Simulation summary

Within r2SCAN, LuCuSn (#186) is found to have a K_0 of 89 GPa.

Within r2SCAN+rVV10, Rb2Ba6Sb5HO (#140) is found to have a K_0 of 28 GPa.

Within r2SCAN+U, Sr3AgFe2O8 (#25) is found to have a K_0 of 134 GPa.

MgPt2 (Fd-3m) was studied in r2SCAN, where its K_0 equals 173 GPa.

Within r2SCAN, SrNiPdGa5 (#44) is found to have a K_0 of 78 GPa.

Hf2Ti2C3O (R-3m) (at 15 GPa) was studied in r2SCAN, where its K_0 equals 295 GPa.

Within r2SCAN, Ag2PbP2O7 (P-1) is found to have a K_0 of 36 GPa.

LaPdSbO6 (P-31c) was studied in r2SCAN, where its K_0 equals 147 GPa.

ZrMnB4 (Pbam) was studied in r2SCAN, where its K_0 equals 228 GPa.

Within r2SCAN, Y4AlSe3 (#221) is found to have a K_0 of 73 GPa.

RuAu3 (#65) was studied in HSE06, where its K_0 equals 187 GPa.

Cu3NbTe3S (#160) was studied in r2SCAN+rVV10, where its K_0 equals 41 GPa.

Within r2SCAN+rVV10, Zn3Te2Se (#9) is found to have a K_0 of 57 GPa.

Within r2SCAN+rVV10, La3P2Se (#71) is found to have a K_0 of 78 GPa.

zinc-blende InAs (F-43m) was studied in r2SCAN+rVV10, Reuss's bound at 300 K, where its K_0 equals 59 GPa. Experiment gives it a bulk modulus of 58 GPa (cubic).

KNa2P (#225) was studied in HSE06, where its K_0 equals 27 GPa.